{"compound": "GaAl2N3", "space_group": "#36", "method": "r²SCAN", "cell volume V (24 atoms) [Å³]": 257.3, "volume per atom [Å³]": 10.72}
{"compound": "Ge(NH2)2", "space_group": "#60", "method": "r²SCAN+rVV10", "cell volume V (Z = 4) [Å³]": 264.0}
{"compound": "TbCu2Si2", "space_group": "#139", "method": "r²SCAN", "cell volume V [Å³]": 155.9, "number of atoms in the cell": 10, "volume per atom [Å³]": 15.59}
{"compound": "Ga2NP", "space_group": "R-3m", "method": "GGA-PBEsol", "cell volume V (hexagonal axes) [Å³]": 154.4, "number of formula units Z": 3}
{"compound": "Cd3In3P3SeS2", "space_group": "Cm", "method": "r²SCAN", "cell volume V (Z = 2) [Å³]": 626.5, "volume per atom [Å³]": 26.11}
{"compound": "Zn2SO", "space_group": "#8", "method": "PET-OMat-S+D3(BJ) (machine-learned potential)", "cell volume V [Å³]": 369.8, "number of atoms in the cell": 24, "volume per atom [Å³]": 15.41}
{"compound": "SnSrTi2O6", "space_group": "#38", "method": "GGA-PBEsol", "cell volume V [Å³]": 242.8, "number of atoms in the cell": 20}
{"compound": "columbite CaNb2O6", "method": "HSE06+D3", "cell volume V [Å³]": 438.1, "number of atoms in the cell": 36}